Computed values

formula, symmetry, theory, result
MnMg₂YH₈, "P3̄m1, No. 164", r²SCAN, electron density of states mass 1.1 m_e; effective density of conduction states at 300 K 3e+19 per cm³; distance to the next conduction band 0.00 eV; hole mass 2.9 m_e; hole density of states mass 11 m_e; effective density of valence states at 300 K 9.7e+20 per cm³
PuNiAcS₄, "P1̄, No. 2", r²SCAN, electron density of states mass 6.8 m_e; effective density of conduction states at 300 K 4.4e+20 per cm³; distance to the next conduction band of its spin 0.00 eV; hole mass 1.0 m_e; hole density of states mass 1.7 m_e; effective density of valence states at 300 K 5.4e+19 per cm³
MnKRbBr₄, "P2₁/m, No. 11", r2SCAN+U+rVV10, electron density of states mass 0.43 m_e; effective density of conduction states at 300 K 7.1e+18 per cm³; distance to the next conduction band of its spin 0.26 eV; hole mass 3.4 m_e; hole density of states mass 5.3 m_e; effective density of valence states at 300 K 3.1e+20 per cm³
Pa₂BiAcO₈, "Pmmm, No. 47", r²SCAN, electron density of states mass 1.4 m_e; effective density of conduction states at 300 K 4.4e+19 per cm³; distance to the next conduction band 0.29 eV; hole mass 0.89 m_e; hole density of states mass 0.95 m_e; effective density of valence states at 300 K 2.3e+19 per cm³
TeS2O8, C2/m, r2SCAN+rVV10, electron density of states mass 1.2 m_e; effective density of conduction states at 300 K 3.1e+19 per cm³; distance to the next conduction band 2.27 eV; hole mass 7.2 m_e; hole density of states mass 14 m_e; effective density of valence states at 300 K 1.4e+21 per cm³
Sr2CdSnCl8, P2/m, r2SCAN+rVV10, electron density of states mass 2.0 m_e; effective density of conduction states at 300 K 7.3e+19 per cm³; distance to the next conduction band 0.17 eV; hole mass 1.5 m_e; hole density of states mass 1.8 m_e; effective density of valence states at 300 K 5.9e+19 per cm³
TiLi₃KO₄, "P1̄, No. 2", r²SCAN, electron density of states mass 17 m_e; effective density of conduction states at 300 K 1.7e+21 per cm³; distance to the next conduction band 0.00 eV; hole mass 5.9 m_e; hole density of states mass 6.6 m_e; effective density of valence states at 300 K 4.2e+20 per cm³
Ni(NO3)2·4H2O, P-1, r2SCAN+U+rVV10, electron density of states mass 6.9 m_e; effective density of conduction states at 300 K 4.5e+20 per cm³; distance to the next conduction band of its spin 0.06 eV; distance to the conduction bottom of the other spin 0.00 eV; hole mass 4.6 m_e; hole density of states mass 3.9 m_e
Ba8AsP3Cl4, R-3m, r2SCAN+rVV10, electron density of states mass 1.1 m_e; effective density of conduction states at 300 K 3e+19 per cm³; distance to the next conduction band 0.00 eV; hole mass 4.1 m_e; hole density of states mass 8.0 m_e; effective density of valence states at 300 K 5.7e+20 per cm³
Ce₂CN₃Br, "Cmmm, No. 65", r²SCAN, electron density of states mass 0.70 m_e; effective density of conduction states at 300 K 1.5e+19 per cm³; distance to the next conduction band of its spin 0.30 eV; distance to the conduction bottom of the other spin 0.26 eV; hole mass 13 m_e; hole density of states mass 5.3 m_e
Cd(OH)2, P-3m1, r2SCAN+rVV10, electron density of states mass 0.34 m_e; effective density of conduction states at 300 K 5e+18 per cm³; distance to the next conduction band 4.42 eV; hole mass 1.2 m_e; hole density of states mass 4.5 m_e; effective density of valence states at 300 K 2.4e+20 per cm³
C₁₇H₁₂Cl₂N₂O₂Pb, "P1̄, No. 2", r2SCAN+rVV10, electron density of states mass 7.2 m_e; effective density of conduction states at 300 K 4.9e+20 per cm³; distance to the next conduction band 0.05 eV; hole mass 7.5 m_e; hole density of states mass 5.6 m_e; effective density of valence states at 300 K 3.3e+20 per cm³
Sr₃Br₅Cl, "P2/m, No. 10", r2SCAN+rVV10, electron density of states mass 0.38 m_e; effective density of conduction states at 300 K 5.9e+18 per cm³; distance to the next conduction band 0.27 eV; hole mass 2.4 m_e; hole density of states mass 2.2 m_e; effective density of valence states at 300 K 8.3e+19 per cm³
lanthanum borate, "Cmcm, No. 63", r²SCAN, electron density of states mass 7.5 m_e; effective density of conduction states at 300 K 5.2e+20 per cm³; distance to the next conduction band 0.00 eV; hole mass 2.7 m_e; hole density of states mass 3.3 m_e; effective density of valence states at 300 K 1.5e+20 per cm³
Tl5BrCl4, R-3m, r2SCAN+rVV10, electron density of states mass 0.70 m_e; effective density of conduction states at 300 K 1.5e+19 per cm³; distance to the next conduction band 0.57 eV; hole mass 0.48 m_e; hole density of states mass 0.80 m_e; effective density of valence states at 300 K 1.8e+19 per cm³
HfCu₂TeSeS, "C2/m, No. 12", r²SCAN, electron density of states mass 0.82 m_e; effective density of conduction states at 300 K 1.8e+19 per cm³; distance to the next conduction band 0.38 eV; hole mass 0.27 m_e; hole density of states mass 0.58 m_e; effective density of valence states at 300 K 1.1e+19 per cm³
yttrium chromate(V), "P2₁/c, No. 14", r2SCAN+U, electron density of states mass 7.2 m_e; effective density of conduction states at 300 K 4.8e+20 per cm³; distance to the next conduction band of its spin 0.00 eV; distance to the conduction bottom of the other spin 0.91 eV; hole mass 3.7 m_e; hole density of states mass 5.6 m_e
C₂₈H₂₆N₄NiS₄, "P1̄, No. 2", r2SCAN+rVV10, electron density of states mass 10 m_e; effective density of conduction states at 300 K 8e+20 per cm³; distance to the next conduction band 0.13 eV; hole mass 13 m_e; hole density of states mass 9.2 m_e; effective density of valence states at 300 K 7e+20 per cm³
MgNa₆O₄, "P6₃mc, No. 186", r²SCAN, electron density of states mass 0.41 m_e; effective density of conduction states at 300 K 6.5e+18 per cm³; distance to the next conduction band 2.79 eV; hole mass 14 m_e; hole density of states mass 19 m_e; effective density of valence states at 300 K 2.1e+21 per cm³
Fe₃YBa₂O₈, "P4/mmm, No. 123", r2SCAN+U, electron density of states mass 2.8 m_e; effective density of conduction states at 300 K 1.2e+20 per cm³; distance to the next conduction band of its spin 0.20 eV; hole mass 0.70 m_e; hole density of states mass 2.2 m_e; effective density of valence states at 300 K 8.5e+19 per cm³
Bi₂Au₃K₂Cs, "R3̄m, No. 166", r2SCAN+rVV10, electron density of states mass 0.24 m_e; effective density of conduction states at 300 K 3e+18 per cm³; distance to the next conduction band 0.77 eV; hole mass 0.35 m_e; hole density of states mass 2.1 m_e; effective density of valence states at 300 K 7.6e+19 per cm³
SrNaKCl₄, "Imma, No. 74", r2SCAN+rVV10, electron density of states mass 0.49 m_e; effective density of conduction states at 300 K 8.6e+18 per cm³; distance to the next conduction band 1.39 eV; hole mass 6.7 m_e; hole density of states mass 6.6 m_e; effective density of valence states at 300 K 4.2e+20 per cm³
CrFr₂F₅, "P4/mmm, No. 123", r2SCAN+U, electron density of states mass 4.9 m_e; effective density of conduction states at 300 K 2.7e+20 per cm³; distance to the next conduction band of its spin 1.05 eV; hole mass 15 m_e; hole density of states mass 8.5 m_e; effective density of valence states at 300 K 6.3e+20 per cm³
RuLaSr₂O₆, "C2/m, No. 12", r²SCAN, electron density of states mass 2.3 m_e; effective density of conduction states at 300 K 8.6e+19 per cm³; distance to the next conduction band of its spin 0.29 eV; hole mass 4.5 m_e; hole density of states mass 7.7 m_e; effective density of valence states at 300 K 5.4e+20 per cm³
Ce₇BBr₁₂, "R3̄, No. 148", r2SCAN+U, electron density of states mass 2.3 m_e; effective density of conduction states at 300 K 9e+19 per cm³; distance to the next conduction band of its spin 0.04 eV; hole mass 3.8 m_e; hole density of states mass 5.1 m_e; effective density of valence states at 300 K 2.9e+20 per cm³
MnTl₂Br₂Cl₂, "C2/m, No. 12", r2SCAN+U+rVV10, electron density of states mass 0.74 m_e; effective density of conduction states at 300 K 1.6e+19 per cm³; distance to the next conduction band of its spin 0.31 eV; hole mass 0.99 m_e; hole density of states mass 1.4 m_e; effective density of valence states at 300 K 4.1e+19 per cm³
C₁₆H₁₉BrN₂O, "P1̄, No. 2", r2SCAN+rVV10, electron density of states mass 9.3 m_e; effective density of conduction states at 300 K 7.1e+20 per cm³; distance to the next conduction band 0.14 eV; hole mass 19 m_e; hole density of states mass 9.4 m_e; effective density of valence states at 300 K 7.3e+20 per cm³
ZnDyRbTe₃, "Cmcm, No. 63", r2SCAN+rVV10, electron density of states mass 1.1 m_e; effective density of conduction states at 300 K 2.7e+19 per cm³; distance to the next conduction band 0.23 eV; hole mass 0.44 m_e; hole density of states mass 0.72 m_e; effective density of valence states at 300 K 1.5e+19 per cm³
Ba2CaTe3, P-3m1, r2SCAN+rVV10, electron density of states mass 0.96 m_e; effective density of conduction states at 300 K 2.4e+19 per cm³; distance to the next conduction band 1.29 eV; hole mass 0.64 m_e; hole density of states mass 0.64 m_e; effective density of valence states at 300 K 1.3e+19 per cm³
TiMn₇Ca₇SrO₂₄, "R3m, No. 160", r2SCAN+U, electron density of states mass 2.0 m_e; effective density of conduction states at 300 K 7e+19 per cm³; distance to the next conduction band of its spin 0.00 eV; distance to the conduction bottom of the other spin 0.00 eV; hole mass 1.8 m_e; hole density of states mass 3.6 m_e
V₂Ba₂OSe₂F₂, "I4/mmm, No. 139", r²SCAN, electron density of states mass 0.56 m_e; effective density of conduction states at 300 K 1e+19 per cm³; distance to the next conduction band of its spin 0.82 eV; hole mass 2.4 m_e; hole density of states mass 6.9 m_e; effective density of valence states at 300 K 4.6e+20 per cm³
TaFeSr₂O₆, "P2₁/c, No. 14", r2SCAN+U, electron density of states mass 7.0 m_e; effective density of conduction states at 300 K 4.6e+20 per cm³; distance to the next conduction band of its spin 0.00 eV; hole mass 1.6 m_e; hole density of states mass 1.9 m_e; effective density of valence states at 300 K 6.5e+19 per cm³